Calculated properties

Task: estimate the PET-OMat (a learned potential that was trained on PBE), at its own relaxed structure and not DFT's result for CdSiO3 (space group P21/c).
Answer: conventional cell volume 797.4 Å³ and number of formula units Z 12

Q: What does r2SCAN give for Mn7Fe5Ge6 (space group Amm2)?
A: The cell volume is 480.2 Å³ and the number of formula units Z is 2.

Q: What does PBEsol give for the aluminum tungsten oxide Al6WO12 (space group R-3, no. 148)?
A: The volume of the unit cell (hexagonal axes, Z = 3) is 518.1 Å³.

Q: What does r2SCAN+rVV10 give for the Mo-Tc-Sn compound Mo7Tc2Sn (space group P4/nmm, no. 129)?
A: The conventional cell volume is 324.2 Å³ and the number of formula units Z is 2.

Q: What does r2SCAN give for the yttrium rhodium germanide YRhGe2 (space group R-3m, no. 166)?
A: The unit cell volume (hexagonal axes) is 223.1 Å³ and the number of atoms in the cell is 12.

Q: What does LDA give for face-centered cubic elemental silver?
A: The cell volume V is 64.42 Å³ and the number of atoms in the cell is 4.

Task: estimate the PET-OMAD-S (machine-learned potential) result for Al3NP2 (space group Imm2).
Answer: volume of the unit cell (Z = 2) 197.3 Å³ and volume per atom 16.44 Å³

Task: estimate the r2SCAN result for Lu6WO12 (space group R-3).
Answer: unit cell volume (hexagonal axes, 57 atoms) 727.9 Å³

Q: What does MACE-MPA-0 (machine-learned potential) give for RbCuC2 (space group P4/mmm)?
A: The unit cell volume (Z = 1) is 98.50 Å³ and the volume per atom is 24.62 Å³.

Task: estimate the r2SCAN result for the Nd-Pd-Zn compound Nd6Pd13Zn4 (space group Im-3m, no. 229).
Answer: cell volume V (46 atoms) 887.3 Å³ and volume per atom 19.29 Å³

Q: What does PET-OMat-S (machine-learned potential) give for the Sc-Rh-Au compound Sc3RhAu2 (space group P4/mmm, no. 123)?
A: The cell volume V is 112.4 Å³ and the number of atoms in the cell is 6.

Q: What does r2SCAN+U give for Co2GeO5 (space group C2/m, no. 12)?
A: The cell volume (Z = 2) is 173.9 Å³.

Q: What does HISS give for B3AlN3As (space group Cm)?
A: The conventional cell volume is 137.8 Å³, the number of formula units Z is 2 and the volume per atom is 8.613 Å³.

Task: estimate the r2SCAN+rVV10 result for Te2S7 (space group C2, no. 5).
Answer: unit cell volume (Z = 4) 966.6 Å³

Q: What does r2SCAN give for Ba2AuN (space group Cmcm)?
A: The cell volume is 438.7 Å³, the number of atoms in the cell is 16 and the volume per atom is 27.42 Å³.

Q: What does r2SCAN give for ZrTl2Ga (space group Fmmm)?
A: The volume of the unit cell (Z = 4) is 350.4 Å³.

Q: What does r2SCAN+U give for Fe2O5As (space group I41md, no. 109)?
A: The cell volume is 390.1 Å³ and the number of atoms in the cell is 32.

Task: estimate the r2SCAN result for the yttrium cobalt osmium silicide Y2CoOs3Si4 (space group P42/nnm, no. 134).
Answer: unit cell volume (20 atoms) 324.0 Å³ and volume per atom 16.20 Å³

Task: estimate the SevenNet-0 (machine-learned potential) result for ZnEuSbF (space group P4/nmm, no. 129).
Answer: volume of the unit cell 172.1 Å³ and number of atoms in the cell 8

Q: What does WC give for ordered Ti0.25Zr0.75N (space group P4/mmm, no. 123)?
A: The cell volume (8 atoms) is 91.14 Å³.

Task: estimate the PBE result for cubic diamond (carbon).
Answer: cell volume V (8 atoms) 45.58 Å³

Task: estimate the r2SCAN result for Sc2NiIr (space group Fm-3m).
Answer: unit cell volume (Z = 4) 258.6 Å³ and volume per atom 16.16 Å³

Task: estimate the r2SCAN result for CuZn2AlTe4 (space group I-4).
Answer: volume of the unit cell (16 atoms) 447.0 Å³

Task: estimate the r2SCAN+U result for Sr3CoRhO6 (space group C2/c).
Answer: unit-cell volume (Z = 4) 589.2 Å³